Computed values

[DFT (r2SCAN)] tetragonal TiNaO2 (I4_1/amd, No. 141): magnetic moment = 0.00 μB per formula unit
[DFT (r2SCAN)] rhombohedral Ir2K3O6F3 (R-3c, No. 167): net moment per formula unit = 0.00 μB
[DFT (r2SCAN)] monoclinic barium hexathiohypodiphosphate (Ba2P2S6) (P2_1/c, No. 14): magnetic moment = 0.00 μB per formula unit
[DFT (r2SCAN)] Eu2O2S (P-3m1): net moment = 12.0 μB/formula unit
[DFT (LDA)] orthorhombic manganese phosphide (Pnma, No. 62) (remark: other calculations of this phase find no net moment): net magnetic moment = 1.43 μB/formula unit
[r2SCAN+rVV10] trigonal PdV3Sb3 (P3_112, No. 151): net magnetic moment = 1.00 μB per formula unit
[r2SCAN+U] CsCoO2 (Pnma): net moment per formula unit = 0.00 μB
[DFT (r2SCAN)] monoclinic Zn2Lu2O5 (C2/m, No. 12): total spin moment = 0.00 μB per formula unit
[PW91] Fe5Co2Pd3 (P4/mmm) (remark: another spin order may be lower): total spin moment = 19.10 μB per formula unit
[DFT-PBEsol] monoclinic Sn3Mn2O8 (C2/m, No. 12) (remark: other calculations of this phase find no net moment): magnetic moment = 9.99 μB/formula unit
[MVS] rhombohedral cerium gallate (CeGaO3) (R-3c, No. 167) (remark: other calculations of this phase find no net moment): magnetic moment = 1.0 μB per formula unit
[DFT (r2SCAN)] tetragonal Al16Co3Sc4 (P4/mmm, No. 123): total magnetic moment per formula unit = 1.17 μB
[r2SCAN+U] monoclinic ZnNi3P4O14 (P2_1/c, No. 14): total spin moment = 0.00 μB per formula unit
[r2SCAN+U] trigonal Fe6ZnCa5Te6O36 (P3, No. 143) (remark: the magnetic order is undecided): net magnetic moment = 24.00 μB/formula unit
[r2SCANh] monoclinic Lu3Ta2O10H (P2_1/c, No. 14): total magnetic moment per formula unit = 0.00 μ_B
[DFT (r2SCAN)] hexagonal ReMoSi2 (P-6m2, No. 187): total magnetic moment = 0.00 μB/formula unit
[r2SCAN+U] Fe3Cr7O16 (P1): net moment per formula unit = 14.00 μB
[DFT-PBEsol] trigonal InPd6YGd (P3m1, No. 156) (remark: another spin order may be lower): total magnetic moment per formula unit = 7.08 μ_B
[DFT (r2SCAN)] hexagonal HfLu2CO2 (P6_3/mmc, No. 194): total magnetic moment = 0.00 μB/formula unit
[r2SCAN+rVV10] rhombohedral InCe3Na3S8 (R-3m, No. 166): total magnetic moment = 0.00 μB per formula unit
[r2SCAN+rVV10] HfSn2F8 (C2/m): net magnetic moment = 0.00 μB/formula unit
[DFT (r2SCAN)] rhombohedral V3LiO4 (R-3m, No. 166): net moment per formula unit = 0.00 μB
[DFT (r2SCAN)] trigonal MgYNaF6 (P3, No. 143): magnetic moment = 0.00 μB/formula unit
[DFT (r2SCAN)] Pb2Ni2OF6 (Fd-3m): total magnetic moment = 0.00 μB per formula unit
[r2SCAN+rVV10] monoclinic SnHgCs2Se4 (C2/c, No. 15): magnetic moment = 0.00 μB per formula unit
[DFT (r2SCAN)] K3RhO4 (I-42m): total magnetic moment = 4.0 μB per formula unit
[DFT (r2SCAN)] RhPt9Ga2 (P4/mmm): total magnetic moment = 0.00 μB/formula unit
[DFT-PBE] hexagonal VZr3Sb5 (P6_3/mcm, No. 193): total magnetic moment = 0.00 μB per formula unit
[DFT (r2SCAN)] monoclinic W4Gd2O15 (P2_1/c, No. 14) (remark: the magnetic order is undecided): total spin moment per formula unit = 0.00 μB
[r2SCAN+rVV10] tetragonal AgBa4Na3Te4F4 (P-42m, No. 111): net magnetic moment = 0.00 μB/formula unit
[optB86b-vdW] monoclinic PtTeIBr (P2_1/m, No. 11): magnetic moment per formula unit = 0.00 μB
[r2SCAN+rVV10] cubic PuURb2Se6 (Fm-3m, No. 225): magnetic moment per formula unit = 4.0 μB